{"formula": "La6Gd2O11", "sg": "P63mc", "xc": "DFT-r2SCAN", "net magnetic moment [μB/formula unit]": 0.00}
{"formula": "cubic perovskite TlNiF3", "sg": "Pm-3m", "xc": "mBJ", "net magnetic moment [μB/formula unit]": 0.00}
{"formula": "Nb4MoSe10", "sg": "R3m", "xc": "DFT-r2SCAN", "remark": "the magnetic order is undecided", "net magnetic moment [μB/formula unit]": 3.68}
{"formula": "MnTiIrO6", "sg": "P312", "xc": "r2SCAN+U", "net magnetic moment [μB/formula unit]": 2.00}
{"formula": "VCrCl4I2", "sg": "C2/m", "xc": "DFT-HSE06", "remark": "not the ground state", "net magnetic moment [μB/formula unit]": 5.00}
{"formula": "Li2MoBr6", "sg": "R-3", "xc": "rVV10", "net magnetic moment [μB/formula unit]": 2.00}
{"formula": "Sr2Co3Ge", "sg": "R-3m", "xc": "DFT-r2SCAN", "remark": "doubtful: it relaxed to a cell whose proportions differ from the given one's by over 8%; another spin order may be lower", "net magnetic moment [μB/formula unit]": 4.51}
{"formula": "Pd3Si", "sg": "Pnma", "xc": "DFT-r2SCAN", "net magnetic moment [μB/formula unit]": 0.00}
{"formula": "Ti2Bi", "sg": "I41/acd", "xc": "DFT-r2SCAN", "net magnetic moment [μB/formula unit]": 0.00}
{"formula": "Li4CaMg8", "sg": "I4/mmm", "xc": "r2SCAN+rVV10", "net magnetic moment [μB/formula unit]": 0.00}
{"formula": "Co3Cu4", "sg": "Imm2", "xc": "DFT-PBEsol", "remark": "another spin order may be lower", "net magnetic moment [μB/formula unit]": 4.64}
{"formula": "Li2SrCu2As2", "sg": "R-3m", "xc": "DFT-r2SCAN", "net magnetic moment [μB/formula unit]": 0.00}
{"formula": "orthoferrite TbFeO3", "xc": "DFT-r2SCAN", "remark": "4f moments left out", "net magnetic moment [μB/formula unit]": 0.00}
{"formula": "K4VP2I2", "sg": "P42/m", "xc": "DFT-r2SCAN", "remark": "the magnetic order is undecided", "net magnetic moment [μB/formula unit]": 1.00}
{"formula": "K4H(OH)3", "sg": "R3m", "xc": "DFT-r2SCAN", "net magnetic moment [μB/formula unit]": 0.00}
{"formula": "Fe2NiBe3", "sg": "P63/mmc", "xc": "DFT-PBE", "net magnetic moment [μB/formula unit]": 3.93}
{"formula": "HfZr2C", "sg": "C2221", "xc": "DFT-r2SCAN", "net magnetic moment [μB/formula unit]": 0.00}
{"formula": "VFe2Pd6", "sg": "Fmmm", "xc": "MS0", "remark": "doubtful", "net magnetic moment [μB/formula unit]": 5.89}
{"formula": "Y8Pt8O27", "sg": "Cm", "xc": "DFT-r2SCAN", "net magnetic moment [μB/formula unit]": 0.00}
{"formula": "MnCrTe2", "sg": "Pmma", "xc": "DFT-PBE", "net magnetic moment [μB/formula unit]": 0.00}
{"formula": "Cr5NiTe8", "sg": "P2/m", "xc": "MS-PBEl", "remark": "another spin order may be lower", "net magnetic moment [μB/formula unit]": 15.38}
{"formula": "Pd2CuAg5", "sg": "I4mm", "xc": "DFT-r2SCAN", "net magnetic moment [μB/formula unit]": 0.00}
{"formula": "YPtAs", "sg": "P63/mmc", "xc": "r2SCAN+rVV10", "net magnetic moment [μB/formula unit]": 0.00}
{"formula": "BaCr5Fe3", "sg": "P-3m1", "xc": "DFT-r2SCAN", "remark": "the magnetic order is undecided", "net magnetic moment [μB/formula unit]": 4.33}